First-principles data

DFT (r2SCAN) predicts that Sr2Ag4ZnGa3 (space group P-4m2) has an unscreened Drude plasma frequency ħω_p of 5.23 eV, an unscreened plasma energy (minimum over polarisation directions) of 4.44 eV, a position of the lowest plasmon resonance of 10.03 eV, a plasmonic quality factor −ε_1/ε_2 at 633 nm of 1.2, a fraction of incident sunlight absorbed by an opaque specimen of 26 % and a light transmittance τ_v of a 10 nm layer of 34 %.
G0W0+BSE predicts that ramsdellite TiO2 (space group Pnma) (-1% biaxial strain in the (100) plane) has a lowest direct exciton binding energy of 0.534 eV, an energy of the lowest optically active exciton of 3.763 eV and an index of refraction at 589 nm (excitons included) of 2.491. Measurements on unstrained TiO2 (phase not stated) find a refractive index of 2.71 (average index). Measurements on unstrained TiO2 (rutile, P42/mnm) find an exciton binding energy of 0.004 eV.
r2SCAN+rVV10 shifted to the HSE06 gap predicts that Cs2RuCl4F2 (space group I4/mmm) has a n_⊥c (λ = 589 nm) of 1.85 and a refractive index along the c axis at 589 nm of 1.71.
DFT (PBEsol) gives BiNiTe (space group Pmn2_1) a mass density of 9.68 g/cc, an energy relative to competing phases of -17 meV per atom and a density of states at the Fermi energy of 0.59 per eV per atom.
r2SCAN+rVV10 with HSE06 band edges predicts that Pa-3 CuS2(110) on I41/amd ScVO4(101) (remark: this method failed a lab check: a barrier's change between two metals on one substrate) has an n-SBH of 1.46 eV and a p-SBH of 2.68 eV.
hybrid DFT (HSE06) predicts that BaYCo2O5 (space group P4/mmm) (antiferromagnetic order between adjacent (001) planes) has a computed energy band gap of 0.0 eV.
DFT (r2SCAN) gives Ba2CaSi4B2O14 (space group I-42m) (remark: signs depend on the cell's orientation) a SHG coefficient d14 of -0.66 pm/V.
DFT (r2SCAN) gives TlCu2AsBr6 (space group R-3) a r²SCAN bandgap excluding SOC of 1.67 eV.